MoK₃O₃F₃ (R3) by r²SCAN -> M_tot 0.00 μB per formula unit
ReTaW₂S₈ (P6̄m2) by r2SCAN+D3(BJ) (remark: another spin order may be lower) -> M_tot 0.68 μB per formula unit
PaSiTe (Pmma) by r²SCAN -> total magnetic moment 0.61 μB per formula unit
PtSiS (Pca2₁) by r²SCAN -> M_tot 0.00 μB per formula unit
La₃CSb (Pm3̄m) by r2SCAN+rVV10 -> total magnetic moment 0.00 μB per formula unit
CdPb₂O₂Br₂ (Cmc2₁) by r2SCAN+rVV10 -> magnetic moment per formula unit 0.00 μB
Mn₆O₁₁F (Amm2) by r²SCAN (remark: other calculations of this phase find no net moment) -> net moment 18.99 μB/formula unit
Cu₄Pt₅Co (P4/mmm) by HSE -> total spin moment 2.89 μB/formula unit
Zn3MoO6 (P-421m) by r2SCAN+rVV10 -> total spin moment 0.00 μB/formula unit
CuTi2MoO6 (Pmma) by r2SCAN+U (remark: the magnetic order is undecided) -> total spin moment per formula unit 0.00 μB
VMnB4 (Pmmm) by r²SCAN -> magnetic moment 0.00 μB per formula unit
VOSe (P3m1) by r2SCAN+rVV10 -> net magnetic moment 1.17 μB/formula unit
NdFeTe3 (Pmc21) by r2SCAN+rVV10 (remark: 4f moments left out) -> magnetic moment 0.00 μB/formula unit
wolframite-type WNiO₄ by HSE (remark: in its own antiferromagnetic order) -> total magnetic moment 0.00 μB per formula unit
PdNbTi₂ (Fm3̄m) by r²SCAN (remark: the magnetic order is undecided) -> magnetic moment per formula unit 0.18 μB
Si₂Bi₂Se (P3) by r2SCAN+rVV10 -> magnetic moment 0.00 μB per formula unit
β-CoCsO₂ by r2SCAN+U -> magnetic moment per formula unit 0.00 μB
Nb₂KRbO₆ (Pm) by r2SCANh -> net magnetic moment 0.00 μB per formula unit
ZnCoI₃Br (P1) by HSE06+D3(BJ) (remark: another spin order may be lower) -> net moment m per formula unit 3.0 μ_B
NiBa₂PoO₆ (C2/m) by r2SCAN+U -> total magnetic moment 0.00 μB per formula unit
In₂CaS₄ (R3̄m) by r2SCAN+rVV10 -> magnetic moment 0.00 μB per formula unit
VTiSe3Te (Pm) by rev-vdW-DF2 (remark: another spin order may be lower) -> net moment 1.15 μB/formula unit
CoSrPH (P4/nmm) by r²SCAN -> net moment per formula unit 0.54 μB
IrNaSe₂ (P3̄m1) by r2SCAN+rVV10 -> net magnetic moment 0.00 μB per formula unit